Cs₂SiSb₂ in Ibam, orthorhombic; PBEsol, on the structure from r²SCAN+rVV10; PBEsol high-frequency dielectric constant: 7.46